crystal  symmetry  functional  remark  result
CrKTeSe  F-43m  r2SCAN+rVV10  -  magnetic moment 3.0 μB per formula unit
CrWO4  P-421m  GGA-PBE  -  total magnetization per formula unit 0.00 Bohr magnetons
Bi3Au8La  R3m  r²SCAN  -  total magnetic moment 0.00 μB/formula unit
Sn3La5  I4/mcm  r²SCAN  the magnetic order is undecided  magnetic moment 3.30 μB/formula unit
Cs16Hg7SnI8Br24  Cm  HSE  -  total magnetic moment per formula unit 0.00 μB
Cs7LiPb8  Pa-3  r2SCAN+rVV10  -  total spin moment per formula unit 0.00 μB
Ni3Hf2Si  P63/mmc  r²SCAN  -  total spin moment per formula unit 0.00 μB
GaFe6Ge2  P-62m  r²SCAN  doubtful: it relaxed to a cell whose proportions differ from the given one's by over 8%; another spin order may be lower  magnetic moment per formula unit 15.43 μB
Li3NdBi2  P-3m1  rMS-RPBEl  other calculations of this phase find no net moment  total spin moment per formula unit 3.07 μB
Zr3Ge  I-4  r²SCAN  -  total spin moment 0.00 μB per formula unit
Pt2PdFe  P4/mmm  r²SCAN  -  total magnetic moment 4.15 μB per formula unit
V2Cu2CaO8  P-1  r2SCAN+U  -  magnetic moment 0.00 μB/formula unit
LaTlI  R-3m  HSE06+D3  -  net moment 0.00 μB/formula unit
BeMn2  I4/mcm  r²SCAN  -  total spin moment 0.00 μB per formula unit
SnSr3KCl3  Pm-3m  HSEsol  -  total magnetic moment 0.00 μB per formula unit
Co2Pt3Cu  P4/mmm  r²SCAN  -  net magnetic moment 5.06 μB/formula unit